Calculated properties

Task: estimate the HSE06 result for tetragonal YbSbO4 (space group I41md, No. 109).
Answer: conventional cell volume (24 atoms) 309.8 Å³ and volume per atom 12.91 Å³

Q: What does r2SCAN give for LaCuGe3 (space group I4mm)?
A: The conventional cell volume (Z = 2) is 196.9 Å³ and the volume per atom is 19.69 Å³.

Q: What does r²SCAN+rVV10+SOC give for ZrAuBr6 (space group P-1)?
A: The conventional cell volume (Z = 1) is 233.7 Å³.

Task: estimate the r2SCAN result for SrPb2NdGaTi3O12 (space group P1).
Answer: conventional cell volume (Z = 2) 480.4 Å³

Q: What does r²SCAN+U give for NiSn3(PO4)4 (space group Pm)?
A: The conventional cell volume is 301.2 Å³ and the number of atoms in the cell is 24.

Task: estimate the HSE06 result for Ta7W (space group Cmmm).
Answer: conventional cell volume (16 atoms) 284.5 Å³

Task: estimate the SCAN result for trigonal SrPb2Te3 (space group P-3m1, No. 164).
Answer: conventional cell volume (6 atoms) 213.9 Å³ and volume per atom 35.66 Å³

Task: estimate the r2SCAN result for orthorhombic La2NiAu (space group Pmc21, No. 26).
Answer: conventional cell volume 202.7 Å³ and number of atoms in the cell 8

Q: What does vdW-DF2 give for trigonal LaHfPd2Ga2 (space group P-3m1, No. 164)?
A: The conventional cell volume (Z = 1) is 131.3 Å³.

Q: What does PET-OMat-S (machine-learned potential) give for trigonal SrMg2Sb2 (space group P-3m1, No. 164)?
A: The conventional cell volume (Z = 1) is 154.1 Å³ and the volume per atom is 30.83 Å³.

Task: estimate the MACE-MPA-0 (machine-learned potential) result for Ti6Si2C (space group P-62m).
Answer: conventional cell volume 126.6 Å³ and number of formula units Z 1

Q: What does r²SCAN+rVV10 give for O-form P2O5?
A: The conventional cell volume is 687.1 Å³ and the number of formula units Z is 8.